1. YScTaNbO8 (P2): r²SCAN+D3(BJ)-ATM cell volume V (12 atoms) 144.0 Å³
2. Zn7Ga6 (R-3): DFT (LDA) cell volume V (hexagonal axes, Z = 3) 594.4 Å³
3. CaRu4Sn6 (I-42m): r²SCAN+SOC cell volume V (22 atoms) 466.8 Å³
4. Ba2Br5 (Ibam): PET-MAD-S 1.6 (machine-learned potential) cell volume V (Z = 4) 921.4 Å³, volume per atom 32.91 Å³
5. CsUTaO6 (Imma): DFT (r2SCAN) cell volume V 630.0 Å³, number of formula units Z 4, volume per atom 17.50 Å³
6. FeSn2 (Fddd): HSEsol cell volume V (Z = 16) 933.6 Å³
7. Pt2Ge (Pnma): DFT (r2SCAN) cell volume V 187.8 Å³, number of formula units Z 4, volume per atom 15.65 Å³
8. SiO2 (P212121): DFT (r2SCAN) cell volume V (Z = 24) 1080 Å³
9. Mg4Cu3Au (P4/mmm): DFT (r2SCAN) cell volume V (8 atoms) 126.2 Å³
10. C14H9O10S2Yb (P-1): r²SCAN+rVV10 cell volume V (72 atoms) 752.4 Å³, volume per atom 10.45 Å³
11. Cs3Mg2H7 (I4/mmm): DFT (r2SCAN) cell volume V 424.8 Å³, number of formula units Z 2
12. HfNiBe (P-6m2): DFT (LDA) cell volume V (Z = 1) 38.64 Å³
13. LiInSnO4 (Pmc21): DFT (r2SCAN) cell volume V (Z = 2) 168.9 Å³
14. KLiMg11O10F4 (P-3m1): DFT (r2SCAN) cell volume V 559.4 Å³, number of formula units Z 2, volume per atom 10.36 Å³
15. CuBSeS (I212121): DFT (r2SCAN) cell volume V (Z = 4) 246.6 Å³
16. CsTbCdSe3 (Cmcm): r²SCAN+rVV10 cell volume V 746.4 Å³, number of atoms in the cell 24, volume per atom 31.10 Å³